Calculated properties

Formula  Symmetry  System  Functional  Remark  Result
CsCl-type TiCu  -  -  r²SCAN  -  volume magnetization μ$_{0M}$ 0.40 T; spin polarization P at the Fermi energy -44 %
K3NaNp2O9  P-3m1  -  r²SCAN  -  calculated E$_{g}$^dir 1.16 eV; calculated E$_{g}$ (with SOC) 0.67 eV
Y$_{2}$Ir$_{3}$Ga  R$\bar{3}$m, no. 166  neutral antisite Y on the Ga sublattice (Y$_{Ga}$), 48-site supercell  HSE06  -  near-Fermi-level density of states (DOS, window half-width ≈ 0.4 eV) 0.447 states/eV per atom
CdO  Fm-3m  -  r²SCAN  -  elastic constant C$_{11}$ 223 GPa; elastic constant C$_{12}$ 113 GPa; elastic constant C$_{44}$ 52.5 GPa
KLiUSe3  Cmcm  -  r2SCAN+rVV10  -  centre of gravity of the occupied Se 4p states with respect to the Fermi energy -2.73 eV
FrAgThTe$_{3}$  Cmcm, no. 63  -  r2SCAN+rVV10  -  d$_{NN}$(Ag–Te) 2.80 Å; d$_{NN}$(Th–Te) 3.13 Å; d$_{NN}$(Fr–Te) 3.86 Å
InSiO$_{3}$  P$\bar{3}$1m, no. 162  -  r²SCAN  -  a-axis lattice thermal conductivity at 300 K (r2SCAN, phonon BTE) 28.91 W m-1 K-1; BTE-calculated b-direction phonon thermal conductivity κ$_{ph}$ at 300 K in r2SCAN 28.91 W m-1 K-1; κ$_{L}$,c(300 K) from DFT (r2SCAN) + phonon BTE 19.07 W m-1 K-1; κ-weighted median phonon MFP (r2SCAN, BTE, 300 K) 302.1 nm; κ$_{L}$ (avg., isotopically pure, 300 K, r2SCAN-BTE) 25.68 W m-1 K-1; four-phonon scattering fraction for heat-carrying modes at 300 K from the Boltzmann transport equation with r2SCAN 3.0 %
Co$_{3}$Pt(100) slab  I4/mmm, no. 139  film thickness 5.4 Å  HSE06  doubtful: the cells may be in different spin or electronic states, so their differences needn't come from the stated change  net magnetization 1.66 μB/atom
YCrNbO$_{6}$  P2$_{1}$/c, no. 14  -  r2SCAN+U  -  maximum on-site magnetic moment 1.63 μ_B; volume magnetization μ$_{0M}$ 0.23 T; energy of the lowest non-ferromagnetic order relative to the ferromagnetic state 1 meV per magnetic atom
LaPt$_{2}$GeSb  P2$_{1}$/m, no. 11  121Sb Mössbauer spectrum  r²SCAN  -  Sb Mössbauer isomer shift with respect to InSb 1.88 mm/s; antimony nuclear quadrupole coupling e²Qq -1.83 mm/s; EFG V$_{zz}$ (Sb) 4.18 ×10²¹ V/m²; EFG asymmetry parameter η at the Sb site 0.15
Li$_{2}$U$_{3}$V$_{2}$O$_{15}$  I4$_{1}$/amd, no. 141  -  r²SCAN  -  O 2p PDOS per atom integrated over occupied states 4.6; band center ε_2p − E$_{VBM}$ of occupied O states -2.11 eV
Cs$_{3}$BaSr$_{2}$Cl$_{9}$  P$\bar{3}$m1, no. 164  -  r2SCAN with spin–orbit coupling  -  SOC-corrected r2SCAN band gap 5.60 eV
Bi8Te3  R-3m  -  LDA  doubtful: it includes the strain energy of another functional's geometry  E$_{f}$ -0.08 eV atom⁻¹
MnAl$_{2}$Br$_{2}$Cl$_{6}$  C2/m, no. 12  -  r2SCAN+U+rVV10  -  shear modulus G 4.8 GPa; tensile modulus 12.6 GPa; lateral contraction ratio ν 0.30; density ρ 2.63 g/cm3; K 9.4 GPa; universal anisotropy 3.7
CrNi$_{4}$Cu  P4/mmm, no. 123  -  r²SCAN  -  density of states at the Fermi energy 1.07 per eV per atom
Mg$_{2}$Pd$_{5}$Pt  Pbam, no. 55  -  r²SCAN  -  average interband dielectric loss factor ε″ over the 800–2500 nm band 35